DFT results

r2SCAN+U ΔSCF, scaled to measurement predicts that CaMgSiS4 in Pnma, orthorhombic has an estimated lowest Eu²⁺ 4f→5d absorption energy of 2.41 eV.
r2SCAN+U ΔSCF, scaled to measurement predicts that SrAlH4Cl in P3m1, trigonal has an estimated lowest Eu²⁺ 4f→5d absorption energy of 3.29 eV.